Calculations on Sr4SnS5 [I4] with r2SCAN+rVV10 yield an average Bader charge of Sr of 1.52 e, an average Bader charge of Sn of 1.01 e and an average Bader charge of S of -1.42 e. Calculations on Ti6CrIr5 [Cmmm] with r2SCAN yield an average Bader charge of Ti of 1.48 e, an average Bader charge of Cr of -0.24 e and an average Bader charge of Ir of -1.73 e. With r2SCAN, we obtain for V3W3Si2 [R32] an average Bader charge of V of 0.85 e, an average Bader charge of W of -0.29 e and an average Bader charge of Si of -0.85 e. With r2SCAN+rVV10, we obtain for C12H12BN8O4PbRe [P-1] an average Bader charge of H of 0.12 e. With r2SCAN, we obtain for Y3RhAg [C2/m] an average Bader charge of Y of 1.38 e, an average Bader charge of Rh of -2.41 e and an average Bader charge of Ag of -1.74 e. Calculations on Sr2ZnP [Amm2] with r2SCAN+rVV10 yield an average Bader charge of Sr of 1.32 e, an average Bader charge of Zn of -0.89 e and an average Bader charge of P of -1.75 e. With r2SCAN, we obtain for Pt(PO4)(OH) [P-1] an average Bader charge of Pt of 1.80 e, an average Bader charge of H of 0.65 e, an average Bader charge of P of 3.87 e and an average Bader charge of O of -1.26 e. With r2SCAN, we obtain for Sr2PdZn5 [Cmcm] an average Bader charge of Sr of 1.35 e, an average Bader charge of Pd of -1.15 e and an average Bader charge of Zn of -0.31 e. With r2SCAN, we obtain for LaCuF6 [R-3] an average Bader charge of La of 2.42 e, an average Bader charge of Cu of 1.78 e and an average Bader charge of F of -0.70 e. Calculations on SrMgRu2O8 [P-3m1] with r2SCAN yield an average Bader charge of Sr of 1.70 e, an average Bader charge of Mg of 1.78 e, an average Bader charge of Ru of 2.14 e and an average Bader charge of O of -0.97 e. Calculations on AgPaS3 [Pmc21] with r2SCAN yield an average Bader charge of Ag of 0.50 e, an average Bader charge of Pa of 2.28 e and an average Bader charge of S of -0.93 e. With r2SCAN+rVV10, we obtain for CrGeOS [Imm2] an average Bader charge of Cr of 1.35 e, an average Bader charge of Ge of 0.96 e, an average Bader charge of O of -1.26 e and an average Bader charge of S of -1.05 e.